Calculated properties

formula & space group & method & result \\
\hline
TlBrO4 & Pnma & r²SCAN + spin-orbit coupling & valence spin splitting 0.00 meV; valence spin splitting coefficient α 0.00 eV Å; conduction spin splitting 0.00 meV; conduction spin splitting coefficient α 0.00 eV Å \\
beta-palladium(II) chloride & R$\bar{3}$ & r²SCAN + spin-orbit coupling & valence spin splitting 0.00 meV; valence spin splitting coefficient α 0.00 eV Å; conduction spin splitting 0.00 meV; conduction spin splitting coefficient α 0.00 eV Å \\
LiAg5Br2Cl4 & Amm2 & r²SCAN + spin-orbit coupling & valence spin splitting 4 meV; valence spin splitting coefficient α 0.09 eV Å; conduction spin splitting 0.00 meV \\
CdCs$_3$I$_5$ & Pnma & r²SCAN + spin-orbit coupling & valence spin splitting 0.00 meV; valence spin splitting coefficient α 0.00 eV Å; conduction spin splitting 0.00 meV; conduction spin splitting coefficient α 0.00 eV Å \\
C$_3$Cs$_2$O$_9$Sr$_2$ & I2$_1$3 & r²SCAN + spin-orbit coupling & valence spin splitting 0.00 meV; conduction spin splitting 3 meV \\
Hf2ZrNi4Bi2Sb2 & I-42m & r²SCAN + spin-orbit coupling & valence spin splitting 32 meV; valence spin splitting coefficient α 0.53 eV Å; conduction spin splitting 10 meV; conduction spin splitting coefficient α 0.25 eV Å \\
O$_5$Ra$_3$Ti & I4/mcm & r²SCAN + spin-orbit coupling & valence spin splitting 0.00 meV; valence spin splitting coefficient α 0.00 eV Å; conduction spin splitting 0.00 meV; conduction spin splitting coefficient α 0.00 eV Å \\
Sb$_3$Sr$_2$Zn$_2$ & C2/m & r²SCAN + spin-orbit coupling & valence spin splitting 0.00 meV; valence spin splitting coefficient α 0.00 eV Å; conduction spin splitting 0.00 meV; conduction spin splitting coefficient α 0.00 eV Å \\